Calculated properties

When tetragonal MgBeSi₂As₄ (I4̄, tetragonal) is calculated with DFT (r2SCAN) (remark: signs depend on the cell's orientation), the ionic contribution to the Pockels coefficient r63 is -0.51 pm/V, the ionic contribution to the Pockels coefficient r41 is -0.65 pm/V, the ionic contribution to the Pockels coefficient r13 is 0.03 pm/V and the ionic contribution to the Pockels coefficient r51 is 0.07 pm/V.

We ran DFT (r2SCAN) on Ge-fresnoite (Ba₂TiGe₂O₈) (P4bm, tetragonal) (remark: signs depend on the cell's orientation) and found that its ionic contribution to the Pockels coefficient r51 is 4.73 pm/V, its ionic contribution to the Pockels coefficient r13 is 1.62 pm/V and its ionic contribution to the Pockels coefficient r33 is -0.25 pm/V.

We ran DFT (r2SCAN) on trigonal ZnHfN₂ (P3m1, trigonal) (remark: signs depend on the cell's orientation) and found that its ionic contribution to the Pockels coefficient r22 is 1.56 pm/V, its ionic contribution to the Pockels coefficient r51 is 2.07 pm/V, its ionic contribution to the Pockels coefficient r33 is 1.26 pm/V and its ionic contribution to the Pockels coefficient r13 is -0.15 pm/V.

When La4Cu4O4Se3S (P4mm) is calculated with DFT (r2SCAN) (remark: signs depend on the cell's orientation), the ionic contribution to the Pockels coefficient r51 is -0.54 pm/V, the ionic contribution to the Pockels coefficient r33 is -0.26 pm/V and the ionic contribution to the Pockels coefficient r13 is 0.03 pm/V.

When KZnSb (P-6m2) is calculated with r2SCAN and r2SCAN+rVV10 (remark: signs depend on the cell's orientation), the ionic contribution to the Pockels coefficient r22 is 0.76 pm/V.

When beta-Hg(IO₃)₂ is calculated with r2SCAN and r2SCAN+rVV10 (remark: signs depend on the cell's orientation), the ionic contribution to the Pockels coefficient r22 is 6.00 pm/V, the ionic contribution to the Pockels coefficient r61 is 5.16 pm/V, the ionic contribution to the Pockels coefficient r52 is 2.75 pm/V, the ionic contribution to the Pockels coefficient r12 is 1.65 pm/V, the ionic contribution to the Pockels coefficient r43 is 0.65 pm/V and the ionic contribution to the Pockels coefficient r32 is 0.21 pm/V.

We ran r2SCAN and r2SCAN+rVV10 on alpha-PtO₂ (P6₃mc, hexagonal) (remark: signs depend on the cell's orientation) and found that its ionic contribution to the Pockels coefficient r33 is -0.05 pm/V, its ionic contribution to the Pockels coefficient r51 is 0.03 pm/V and its ionic contribution to the Pockels coefficient r13 is 0.00 pm/V.

We ran DFT (r2SCAN) on rhombohedral NaMg₃Al₆Si₆O₁₈(BO₃)₃(OH)₄ (R3m, rhombohedral) (remark: signs depend on the cell's orientation) and found that its ionic contribution to the Pockels coefficient r33 is -0.71 pm/V, its ionic contribution to the Pockels coefficient r22 is -0.07 pm/V, its ionic contribution to the Pockels coefficient r13 is -0.28 pm/V and its ionic contribution to the Pockels coefficient r51 is 0.05 pm/V.

When tetragonal Ti₂Pt₂InSb (I4̄2d, tetragonal) is calculated with DFT (r2SCAN) (remark: signs depend on the cell's orientation), the ionic contribution to the Pockels coefficient r41 is 0.77 pm/V and the ionic contribution to the Pockels coefficient r63 is 0.76 pm/V.